Computed values

DFT (r2SCAN) predicts that HfN4ScY2 [P2/m, No. 10] has an Y 4d partial density of states at the Fermi level per eV per Y atom of 0.23, a Sc 3d partial density of states at the Fermi level per eV per Sc atom of 0.20, a Hf 5d partial density of states at the Fermi level per eV per Hf atom of 0.25 and a N 2p partial density of states at the Fermi level per eV per N atom of 0.051.